Calculations on GaO in Immm with GAM yield a unit-cell volume of 116.8 Å³ and a number of formula units Z of 4.
With DFT (r2SCAN), we obtain for La₂Co₉Ni₈ in R3̄m, #166 a volume of the conventional unit cell (hexagonal axes) of 737.6 Å³ and a number of formula units Z of 3.
Calculations on BaSrTi₂O₆ in Fm3̄m, #225 with DFT (PBE) yield a conventional cell volume of 506.4 Å³ and a number of atoms in the cell of 40.
With revPBE, we obtain for rock-salt HfC in Fm-3m a unit cell volume of 101.9 Å³ and a number of atoms in the cell of 8.